Computed values

Within r2SCAN, Nb$_2$Ru [No. 164] is found to have a distance to the convex hull of 0.0 meV per atom, an E$_{coh}$ of 6.66 eV/atom, an electronic density of states at the Fermi level N(E$_F$) of 0.42 per eV per atom, an unrenormalized Sommerfeld coefficient γ$_0$ of 3.00 mJ/(mol K²) and a ρ of 9.71 g/cm^3.

Within r2SCAN+U, Sr2YCu2CrO8 [P4/mmm] is found to have a distance to the convex hull of 64 meV per atom, an electronic density of states at the Fermi level N(E$_F$) of 0.32 per eV per atom, an unrenormalized Sommerfeld coefficient γ$_0$ of 10.5 mJ/(mol K²) and a ρ of 5.83 g/cm^3.

RaMnN2 [Cmce, #64] was studied in r2SCAN, where its distance to the convex hull equals 0.0 meV per atom, its E$_{coh}$ equals 4.29 eV/atom, its electronic density of states at the Fermi level N(E$_F$) equals 0.28 per eV per atom, its unrenormalized Sommerfeld coefficient γ$_0$ equals 2.68 mJ/(mol K²), its ρ equals 7.52 g/cm^3 and its ΔE$_f$ with SOC equals -0.725 eV/atom.

Within r2SCAN+rVV10, Mn$_2$Se$_3$ [No. 164] is found to have a distance to the convex hull of 36 meV per atom, an E$_{coh}$ of 3.75 eV/atom, an electronic density of states at the Fermi level N(E$_F$) of 0.22 per eV per atom, an unrenormalized Sommerfeld coefficient γ$_0$ of 2.55 mJ/(mol K²) and a ρ of 5.48 g/cm^3.

Within r2SCAN+rVV10, Ag$_5$Sn$_2$Se$_7$ [No. 5] is found to have a distance to the convex hull of 34 meV per atom, an E$_{coh}$ of 3.20 eV/atom, an electronic density of states at the Fermi level N(E$_F$) of 0.43 per eV per atom, an unrenormalized Sommerfeld coefficient γ$_0$ of 14.1 mJ/(mol K²), a ρ of 5.86 g/cm^3 and a ΔE$_f$ with SOC of -0.224 eV/atom.

Cu$_6$Zn$_5$Ge [No. 10] was studied in r2SCAN, where its distance to the convex hull equals 44 meV per atom, its E$_{coh}$ equals 2.93 eV/atom, its electronic density of states at the Fermi level N(E$_F$) equals 0.24 per eV per atom, its unrenormalized Sommerfeld coefficient γ$_0$ equals 6.8 mJ/(mol K²) and its ρ equals 8.54 g/cm^3.

Y$_2$CoIrZn [No. 44] was studied in r2SCAN, where its distance to the convex hull equals 43 meV per atom, its E$_{coh}$ equals 4.84 eV/atom, its electronic density of states at the Fermi level N(E$_F$) equals 0.45 per eV per atom, its unrenormalized Sommerfeld coefficient γ$_0$ equals 5.35 mJ/(mol K²), its ρ equals 8.49 g/cm^3 and its ΔE$_f$ with SOC equals -0.520 eV/atom.

Within r2SCAN, La$_2$NiRhB$_2$N$_2$ [No. 115] is found to have a distance to the convex hull of 0.0 meV per atom, an E$_{coh}$ of 6.15 eV/atom, an electronic density of states at the Fermi level N(E$_F$) of 0.27 per eV per atom, an unrenormalized Sommerfeld coefficient γ$_0$ of 5.12 mJ/(mol K²) and a ρ of 7.54 g/cm^3.

Within r2SCAN+rVV10, Ba$_2$Bi [No. 139] is found to have a distance to the convex hull of 20 meV per atom, an E$_{coh}$ of 3.34 eV/atom, an electronic density of states at the Fermi level N(E$_F$) of 0.41 per eV per atom, an unrenormalized Sommerfeld coefficient γ$_0$ of 2.91 mJ/(mol K²), a ρ of 6.04 g/cm^3 and a ΔE$_f$ with SOC of -0.990 eV/atom.

Ag$_3$Au$_2$Zn$_3$ [No. 47] was studied in r2SCAN, where its distance to the convex hull equals 26 meV per atom, its E$_{coh}$ equals 2.60 eV/atom, its electronic density of states at the Fermi level N(E$_F$) equals 0.25 per eV per atom, its unrenormalized Sommerfeld coefficient γ$_0$ equals 4.80 mJ/(mol K²), its ρ equals 11.82 g/cm^3 and its ΔE$_f$ with SOC equals -0.121 eV/atom.

SrGa$_3$(BO$_3$)$_4$ [No. 155] was studied in r2SCAN, where its distance to the convex hull equals 84 meV per atom, its E$_{coh}$ equals 5.85 eV/atom, its electronic density of states at the Fermi level N(E$_F$) equals 0.16 per eV per atom, its unrenormalized Sommerfeld coefficient γ$_0$ equals 7.6 mJ/(mol K²) and its ρ equals 4.43 g/cm^3.

Ta$_2$FeB$_2$ [No. 127] was studied in r2SCAN, where its distance to the convex hull equals 0.0 meV per atom, its E$_{coh}$ equals 7.31 eV/atom, its electronic density of states at the Fermi level N(E$_F$) equals 0.33 per eV per atom, its unrenormalized Sommerfeld coefficient γ$_0$ equals 3.85 mJ/(mol K²), its ρ equals 12.96 g/cm^3 and its ΔE$_f$ with SOC equals -0.718 eV/atom.

Na$_6$ZnF$_{12}$ [No. 148] was studied in r2SCAN, where its distance to the convex hull equals 29 meV per atom, its E$_{coh}$ equals 3.24 eV/atom, its electronic density of states at the Fermi level N(E$_F$) equals 0.26 per eV per atom, its unrenormalized Sommerfeld coefficient γ$_0$ equals 11.8 mJ/(mol K²) and its ρ equals 2.87 g/cm^3.

BiP$_2$O$_7$ [No. 4] was studied in r2SCAN, where its distance to the convex hull equals 109 meV per atom, its E$_{coh}$ equals 4.83 eV/atom, its electronic density of states at the Fermi level N(E$_F$) equals 0.28 per eV per atom, its unrenormalized Sommerfeld coefficient γ$_0$ equals 6.5 mJ/(mol K²), its ρ equals 4.19 g/cm^3 and its ΔE$_f$ with SOC equals -1.882 eV/atom.

Within r2SCAN, RuAgSn$_4$ [No. 140] is found to have a distance to the convex hull of 56 meV per atom, an E$_{coh}$ of 3.74 eV/atom, an electronic density of states at the Fermi level N(E$_F$) of 0.39 per eV per atom, an unrenormalized Sommerfeld coefficient γ$_0$ of 5.52 mJ/(mol K²), a ρ of 8.84 g/cm^3 and a ΔE$_f$ with SOC of -0.032 eV/atom.

Ni$_6$RhZn$_2$ [No. 12] was studied in r2SCAN, where its distance to the convex hull equals 72 meV per atom, its E$_{coh}$ equals 4.13 eV/atom, its electronic density of states at the Fermi level N(E$_F$) equals 0.86 per eV per atom, its unrenormalized Sommerfeld coefficient γ$_0$ equals 18.18 mJ/(mol K²) and its ρ equals 9.47 g/cm^3.